At the DFT-r2SCAN level, CoFeSiTi (F-43m, cubic) shows a volume of 12 Å³ per atom.
According to DFT-r2SCAN, AlSc2Zn3 (P6_3/mmc, hexagonal) has a colour CIELAB (L*) of 79, a colour CIELAB (a*) of -2, a colour CIELAB (b*) of 11 and a colour CIELAB (C*) of 11.
At the r2SCAN+rVV10 level, BaBiMgSb (I4/mmm, tetragonal) shows a nearest neighbours (Mg–Sb) of 2.89 Å, a nearest neighbours (Bi–Bi) of 3.27 Å and a nearest neighbours (Ba–Bi) of 3.64 Å.
At the r2SCAN+rVV10 level, BaGe3S9Sr2 (P-1, triclinic) shows a formation energy of -1.3 eV per atom.
At the r2SCAN+rVV10 level, NiFe2Se3 (Pmmn) shows a volume of 20 Å³ per atom.
According to r2SCAN + spin-orbit coupling, holes in Ca3SbAs (Pmmn) (remark: The undoped crystal's own electrons and holes change the coefficient by 10 μV/K or more up to 10¹⁸ per cm³ at 900 K, and the second set's often at heavier doping and lower temperature too. Those values hang on the gap, and on giving electrons and holes the same relaxation time. r2SCAN usually makes a gap too narrow. HSE06 gives these bands a gap of 1.19 eV) has a Seebeck coefficient at 300 K (doping 1e+18 per cm³) of 456 μV/K, a Seebeck coefficient at 300 K (doping 1e+19 per cm³) of 264 μV/K, a Seebeck coefficient at 300 K (doping 1e+20 per cm³) of 107 μV/K and a Seebeck coefficient at 300 K (doping 1e+21 per cm³) of 17 μV/K.
At the DFT-r2SCAN level, AgCa4Rh (P4/mmm, tetragonal) shows a nearest neighbours (Ca–Rh) of 3.00 Å and a nearest neighbours (Ca–Ag) of 3.14 Å.
At the r2SCAN + spin-orbit coupling level, LaBi3O4Br4 (Amm2) shows a valence spin splitting of 37 meV, a valence spin splitting coefficient α of 0.29 eV Å, a conduction spin splitting of 34 meV and a conduction spin splitting coefficient α of 0.66 eV Å.
According to DFT-r2SCAN, Ca3O6Rh (R-3, rhombohedral) (at 300 K) has a cubic forces at classical thermal displacements percent of harmonic of 16, a four phonon percent of heat carrying phonons scattering of 3 and a tunnelling percent of conductivity of 6.
At the DFT-r2SCAN level, BaGa12Pd6 (R-3m, rhombohedral) shows a volume of 18 Å³ per atom.
According to r2SCAN+rVV10, AgIn4SbSe8 (R3m, rhombohedral) has an absorption of a small sphere in water (400 to 700 nm) of 5.7 μm²/μm³ and an absorption of a small sphere in water (700 to 1350 nm) of 0.95 μm²/μm³.
At the HSE06 + spin-orbit coupling level, mobile holes (h⁺) in O4SnTi (Cm, monoclinic) shows a highest power factor over relaxation time (300 K) of 5.1 ×10¹⁰ W/(m K² s), a highest power factor over relaxation time (600 K) of 13 ×10¹⁰ W/(m K² s) and a highest power factor over relaxation time (900 K) of 22 ×10¹⁰ W/(m K² s).